formula	symmetry	method	remark	result
ReWS3Te	P3m1	rev-vdW-DF2	-	cell volume V (6 atoms) 119.1 Å³
Sc2Ge2Se5	Cm	HSE06	-	cell volume V (Z = 2) 428.9 Å³
1T-stannic selenide	-	rVV10	-	cell volume V 81.05 Å³; number of formula units Z 1
InGaZnO4	R3m	r²SCAN	-	cell volume V (hexagonal axes, 21 atoms) 244.5 Å³; volume per atom 11.64 Å³
SrCuSeF	P4/nmm	HSE06	-	cell volume V 147.8 Å³; number of formula units Z 2
GeSi3	P3m1	Tersoff (force field)	-	cell volume V (4 atoms) 82.56 Å³
Sn3Zn2CdS3Se3	P31m	PBEsol	-	cell volume V 335.8 Å³; number of formula units Z 1; volume per atom 27.98 Å³
RbK2GdTa2O8	P-3m1	r²SCAN	-	cell volume V (14 atoms) 254.8 Å³
hexagonal Pd2Ge	-	PBE0	-	cell volume V (Z = 3) 134.2 Å³
RhSi	P21/c	r2SCAN0	-	cell volume V 102.1 Å³; number of formula units Z 4
AlVO3	R-3	r²SCAN	-	cell volume V (hexagonal axes, Z = 6) 278.1 Å³
Cu2Ge3As2Te2	Cmc21	r2SCAN+rVV10	-	cell volume V (72 atoms) 1714 Å³
Sr4NiPtCu2P4	Imm2	WC	-	cell volume V 487.4 Å³; number of formula units Z 2
Li2BeH(NH2)3	P1	HSE06	-	cell volume V (13 atoms) 113.1 Å³; volume per atom 8.700 Å³
vanadium(V) oxide arsenate	P-1	MACE-MPA-0+D3(BJ) (machine-learned potential)	doubtful: it relaxed to a cell whose proportions differ from the given one's by over 8%	cell volume V 224.1 Å³; number of formula units Z 2
AgHg2InS4	I-4	r2SCAN+rVV10	-	cell volume V (Z = 2) 398.4 Å³